DFT results

Crystal, Space group, Case, Theory, Isotropic surface stress f (tensile positive) [N/m]
(0001)-oriented trigonal Ti6In2N surface, "P-3m1, #164", terminated by 2 Ti over TiIn, DFT-r2SCAN, 1.4
(100)-oriented cubic CaIn surface, "Pm-3m, #221", terminated by a half layer of Ca over In, DFT-r2SCAN, 0.6
(110)-oriented cubic MoZn6 surface, "Fm-3m, #225", terminated by a half layer of Zn over MoZn2, DFT-r2SCAN, 0.5
(100)-oriented orthorhombic MgNb2S4 surface, "Pnnm, #58", terminated by 2 S over MgNb2, DFT-r2SCAN, 0.6
(0001)-oriented rhombohedral B4C surface, "R-3m, #166", terminated by 3 B over C, DFT-r2SCAN, -0.9
FeB-type HfSi, Pnma, "(210) surface, ending in Si over Hf", DFT-r2SCAN, 2.0
(110)-oriented Heusler Co2HfAl surface, -, terminated by Co2HfAl over Co2HfAl, DFT-r2SCAN, 2.4
(100)-oriented L12 LaPd3 surface, -, terminated by a half layer of Pd over LaPd, DFT-r2SCAN, 0.2